Computed values

B3 zinc oxide; PBEsol+D3(BJ); cell volume V (8 atoms) 93.82 Å³
orthorhombic sodium triniobate [Pmmn, #59]; r2SCAN meta-GGA; cell volume V (24 atoms) 341.0 Å³; volume per atom 14.21 Å³
tetragonal MnCuSe$_2$ [P-4m2, #115]; r²SCAN+rVV10; cell volume V 84.38 Å³; number of atoms in the cell 4; volume per atom 21.10 Å³
orthorhombic Rb$_2$Zn$_6$O$_7$ [Pnnm, #58]; r²SCAN+rVV10; cell volume V (Z = 2) 397.2 Å³; volume per atom 13.24 Å³
tetragonal Ti$_2$VFe [P4/mmm, #123]; DFT (PBEsol); cell volume V 54.05 Å³; number of atoms in the cell 4
orthorhombic Ca$_2$MgO$_3$ [Immm, #71]; SevenNet-l3i5+D3(BJ) (machine-learned potential); cell volume V 147.8 Å³; number of formula units Z 2
tetragonal CsScReIr$_4$As$_2$ [P4/mmm, #123]; r2SCAN meta-GGA; cell volume V (Z = 1) 182.2 Å³
zirconium tin carbide MAX phase; r2SCAN meta-GGA; cell volume V 144.6 Å³; number of formula units Z 2
monoclinic Na$_3$Tl$_2$Br$_5$ [C2/m, #12]; HSE06 hybrid DFT; cell volume V 641.8 Å³; number of formula units Z 2
trigonal PdIn$_2$SiSe$_6$ [P3$_1$, #144]; r²SCAN+rVV10; cell volume V 791.7 Å³; number of formula units Z 3
trigonal SrZn$_2$Sb$_2$ [P-3m1, #164]; r2SCAN meta-GGA; cell volume V 136.2 Å³; number of formula units Z 1
hexagonal MoReSe$_4$ [P-6m2, #187]; rev-vdW-DF2; cell volume V 121.4 Å³; number of atoms in the cell 6